DFT results

Formula	Symmetry	Case	Theory	Electronic specific heat coefficient C_el/T [mJ/(mol K²)]
MgZrRhZn	F-43m	-	PBEsol+DMFT	6.640
Cr4BC	Fdd2	-	PBEsol+DMFT	14.466
ZrTiVS6	P3m1	on the lattice of ZrTiSnS6	PBEsol+DMFT	61.182
Cr₃Ge	Fm3̄m, no. 225	-	PBEsol+DMFT	15.996
Rh₂Pd₃	I4/mmm, no. 139	on the lattice of Rh2Ni3	PBEsol+DMFT	18.330
NbTe₄ (niobium tetratelluride)	P4/mcc, no. 124	+0.75% biaxial strain in the (100) plane	PBEsol+DMFT	3.210
ZrMnZn₄	F4̄3m, no. 216	-	PBEsol+DMFT	48.672
NbH	Cccm	-	PBEsol+DMFT	1.378